Calculated properties

At the r2SCAN+rVV10 level, C$_{28}$H$_{24}$Cl$_2$CuN$_{16}$O$_8$ (space group P$\bar{1}$) shows a convex hull distance ΔE$_{hull}$ of 506 meV atom⁻¹, an atomisation energy per atom of 4.74 eV per atom and a mass density of 1.79 g cm⁻³.